Simulation summary

formula & space group & functional & remark & result \\
\hline
Pt₃InH & Pm3̄m & r²SCAN & - & volume of the unit cell 67.90 Å³; number of atoms in the cell 5 \\
KSr₂AsCl₂ & P6̄m2 & GGA-PBE & - & unit cell volume 195.6 Å³; number of atoms in the cell 6 \\
PtNiGeSi & Pmn2₁ & GGA-PBEsol & - & cell volume V (Z = 2) 112.7 Å³; volume per atom 14.09 Å³ \\
LaCuAuGe₂ & I4̄m2 & WC & - & unit-cell volume (Z = 2) 191.9 Å³ \\
In₂PSb & P3m1 & GGA-PBEsol & - & volume of the unit cell 238.4 Å³; number of formula units Z 2 \\
Ba3SrBi4O10 & Pmc21 & GGA-PBEsol & - & unit cell volume (36 atoms) 736.7 Å³; volume per atom 20.46 Å³ \\
Sr₂Pt₃O₈ & C2/m & r²SCAN & - & unit cell volume (Z = 2) 367.6 Å³ \\
enargite-type copper thiophosphate & - & r²SCAN+rVV10 & - & unit-cell volume (Z = 2) 270.7 Å³ \\
YbO (ytterbium monoxide) & Fm3̄m & GGA-PBE & doubtful & unit-cell volume 111.8 Å³; number of atoms in the cell 8 \\
C6H4ClNO2 & P-1 & PET-OMat-S+D3(BJ) (machine-learned potential) & - & unit-cell volume (Z = 2) 308.9 Å³ \\
ZrOTe & P4/nmm & r²SCAN & - & cell volume V (Z = 2) 124.3 Å³; volume per atom 20.71 Å³ \\
InBPSb & Pmm2 & PET-MAD-S 1.6 (machine-learned potential) & - & volume of the conventional unit cell 85.06 Å³; number of formula units Z 1; volume per atom 21.26 Å³ \\
MgYPdAg & F-43m & MS2 & - & conventional cell volume 316.9 Å³; number of atoms in the cell 16 \\
PtAgCu2 & I4/mmm & GGA-PBEsol & - & cell volume (8 atoms) 108.4 Å³ \\
NaNiGe & P4/nmm & r²SCAN & - & conventional cell volume 110.0 Å³; number of atoms in the cell 6; volume per atom 18.33 Å³ \\
TaWMo3 & I4mm & HSE & - & unit cell volume 159.3 Å³; number of atoms in the cell 10 \\